Calculations on the interface of MgTe0.1875Se0.8125 with CdTe0.1875Se0.8125 grown on GaSb(001) with HSE06 with spin–orbit coupling yield a CBO (CdTe0.1875Se0.8125 relative to MgTe0.1875Se0.8125) of -1.156 eV, a VBO (MgTe0.1875Se0.8125 relative to CdTe0.1875Se0.8125) of -0.616 eV, a calculated Eg(MgSe0.8125Te0.1875) of 2.961 eV and a calculated Eg(CdSe0.8125Te0.1875) of 1.189 eV.

With HSE06 with spin–orbit coupling, we obtain for InP/Al0.5625Ga0.4375P0.1875Sb0.8125 on InP(001) a CBO (Al0.5625Ga0.4375P0.1875Sb0.8125 relative to InP) of 0.663 eV, a VBO (InP relative to Al0.5625Ga0.4375P0.1875Sb0.8125) of -0.864 eV, a calculated Eg(InP) of 1.384 eV and a calculated Eg(Al0.5625Ga0.4375P0.1875Sb0.8125) of 1.183 eV.